DFT results

Crystal  Symmetry  Theory  Result
CrNa₅Br₈  No. 65  r²SCAN+U+rVV10  shortest Cr–Br bond length 2.54 Å; shortest Na–Br bond length 2.87 Å
C₁₂H₄O₂S₅  No. 2  r²SCAN+rVV10  shortest C–H bond length 1.08 Å; distance between nearest carbon atoms 1.37 Å; shortest O–S bond length 1.45 Å; shortest C–S bond length 1.70 Å
Ga₅Pt₄Y₂  No. 69  r2SCAN  shortest Pt–Ga bond length 2.50 Å; distance between nearest gallium atoms 2.65 Å; shortest Y–Pt bond length 3.05 Å
Sn₂PdRuMg₂Li₂  No. 115  r2SCAN  shortest Li–Sn bond length 2.74 Å; shortest Ru–Sn bond length 2.74 Å; shortest Li–Mg bond length 2.78 Å; shortest Mg–Pd bond length 2.78 Å
BiZn₄Au₅  No. 123  r2SCAN  shortest Au–Zn bond length 2.69 Å; distance between nearest bismuth atoms 3.21 Å
IrRhLa₄Se₂  No. 10  r²SCAN+rVV10  shortest La–Ir bond length 2.90 Å; shortest La–Rh bond length 2.91 Å; shortest La–Se bond length 3.13 Å
Ac(CN2)Br  P21/m  r2SCAN  shortest C–N bond length 1.21 Å; shortest Ac–N bond length 2.67 Å; shortest Ac–Br bond length 3.26 Å
Ba₄NaF₁₀  No. 12  r2SCAN  distance between nearest fluorine atoms 1.96 Å; shortest Na–F bond length 2.20 Å; shortest Ba–F bond length 2.65 Å
HfNaKF₆  No. 163  r2SCAN  shortest Hf–F bond length 2.01 Å; shortest Na–F bond length 2.29 Å; shortest K–F bond length 2.68 Å
GdCo9Si4  I4/mcm  r2SCAN  distance between nearest cobalt atoms 2.25 Å; shortest Co–Si bond length 2.29 Å; shortest Gd–Co bond length 3.11 Å
SrMg2In  Cmcm  r2SCAN  shortest Mg–In bond length 2.92 Å; shortest Sr–In bond length 3.53 Å
InZnLa₂Se₅  No. 36  r²SCAN+rVV10  shortest Zn–Se bond length 2.42 Å; shortest In–Se bond length 2.78 Å; shortest La–Se bond length 3.08 Å
vanadium dioxide fluoride  No. 9  r2SCAN  shortest V–O bond length 1.60 Å; shortest V–F bond length 1.84 Å
MgNaBr₃  No. 188  r²SCAN+rVV10  shortest Mg–Br bond length 2.68 Å; shortest Na–Br bond length 2.92 Å
Hf  R-3m  r2SCAN  distance between nearest hafnium atoms 3.14 Å
RhRu₅Y₆  No. 65  r2SCAN  shortest Y–Ru bond length 2.93 Å; shortest Y–Rh bond length 2.95 Å
BiSnTi₄N₂  No. 187  r2SCAN  shortest Ti–N bond length 2.11 Å; shortest Ti–Sn bond length 2.96 Å; shortest Ti–Bi bond length 2.98 Å
C₈H₉NO₆  No. 2  r²SCAN+rVV10  shortest H–O bond length 0.98 Å; shortest H–N bond length 1.04 Å; shortest C–H bond length 1.08 Å; shortest C–O bond length 1.21 Å
PtTiSi  No. 216  r2SCAN  shortest Pt–Si bond length 2.54 Å; shortest Ti–Pt bond length 2.54 Å
Fe₇Ca₂O₁₁  No. 12  r²SCAN+U  shortest Fe–O bond length 1.92 Å; shortest Ca–O bond length 2.29 Å
C₂₄H₄₀FeN₂O₄  No. 2  r²SCAN+rVV10  shortest N–H bond length 1.04 Å; shortest H–C bond length 1.08 Å; shortest C–O bond length 1.26 Å; distance between nearest carbon atoms 1.42 Å; shortest Fe–C bond length 2.02 Å
Ru₈La₃P₈  No. 123  r2SCAN  shortest Ru–P bond length 2.30 Å; shortest La–P bond length 3.23 Å
spinel MnLu₂Se₄  -  r²SCAN+rVV10  shortest Mn–Se bond length 2.54 Å; shortest Lu–Se bond length 2.79 Å
Pd₃Lu  No. 221  r2SCAN  shortest Lu–Pd bond length 2.86 Å
AgFeZr₂  No. 123  r2SCAN  shortest Zr–Fe bond length 2.77 Å; shortest Zr–Ag bond length 3.02 Å
CuLa₃N  No. 62  r2SCAN  shortest La–N bond length 2.56 Å; shortest La–Cu bond length 2.96 Å
Rb7N12Se  R-3  r2SCAN  distance between nearest nitrogen atoms 1.16 Å; shortest Rb–N bond length 2.97 Å; shortest Rb–Se bond length 3.36 Å
SnNa₂K₃P₃  No. 64  r²SCAN+rVV10  shortest Sn–P bond length 2.54 Å; shortest Na–P bond length 2.86 Å; shortest K–P bond length 3.28 Å
RuMg₆Te₂  No. 189  r2SCAN  shortest Mg–Ru bond length 2.68 Å; shortest Mg–Te bond length 3.02 Å
W₂Nb₂Ta  No. 63  r2SCAN  shortest Nb–W bond length 2.77 Å; shortest Ta–W bond length 2.77 Å
Hg₂SeAt  No. 5  r²SCAN+rVV10  shortest Hg–Se bond length 2.49 Å; shortest Hg–At bond length 2.89 Å
U₂MgK₂Te₆  No. 12  r²SCAN+rVV10  shortest Mg–Te bond length 3.02 Å; shortest U–Te bond length 3.05 Å; shortest K–Te bond length 3.49 Å